monoclinic C16H16Br2O4S2 (C2/c, no. 15) was studied in HSE06, where its computed minimum direct energy gap equals 4.66 eV and its bandgap calculated with spin–orbit coupling (SOC) equals 4.63 eV. Within vdW-DF2, C15 Rh2Lu is found to have a length of lattice vector a of 7.660 angstrom. When Rh2Lu (Fd-3m) is measured, a = 7.412 Å (C15 Cu2Mg type). Within r2SCAN, orthorhombic PdSmSi (Pnma, no. 62) (remark: metallic, and in good metals electrons carry most of the heat) is found to have a Pugh's ratio B/G of 2.08, a compressional wave velocity of 4.70 km/s, a transverse sound velocity of 2.54 km/s, a mean sound speed of 2.84 km/s, a Debye temperature (ΘD) of 313 K and a minimal lattice thermal conductivity (k_min) of 0.75 W m-1 K-1. Within r2SCAN, MgB2S4 (I4/m) is found to have a static relative permittivity of 9.4. Within r²SCAN+rVV10, hexagonal Sn6Nb6Ca (P6/mmm, no. 191) is found to have a D_calc of 7.79 g/cc, an E_hull (compound itself excluded from the hull) of -6 meV atom⁻¹, a crystal binding energy relative to isolated atoms of 5.21 eV per atom and an electronic density of states at the Fermi level N(EF) of 0.39 per eV per atom. trigonal InMgCsCl6 (P312, no. 149) was studied in r²SCAN+rVV10, where its Bader volume averaged over Cs sites equals 38.7 Å3, its Bader volume averaged over Mg sites equals 5.5 Å3, its Bader volume averaged over In sites equals 13.5 Å3 and its Bader volume averaged over Cl sites equals 32.6 Å3. Within r²SCAN+rVV10, orthorhombic CuPrRaS3 (Cmcm, no. 63) (remark: 4f levels left out) is found to have a hull distance of 0.0 meV atom⁻¹, a D_calc of 5.78 g/cc and a DFT+SOC formation energy of -1.903 eV per atom. monoclinic C4H4Li2O6 (dilithium tartrate) (C2, no. 5) was studied in r²SCAN+rVV10 shifted to the HSE06 gap, where its threshold energy for direct absorption of 1 per micrometer equals 6.50 eV, its computed optical absorption onset relative to Eg equals 0.16 eV, its threshold energy for direct absorption of 10 per micrometer equals 6.57 eV, its α at 589 nm (direct transitions only) equals 0.00 per μm and its ideal solar conversion efficiency of a 0.5 micron thick PV cell without phonon-assisted absorption equals 0.0 %.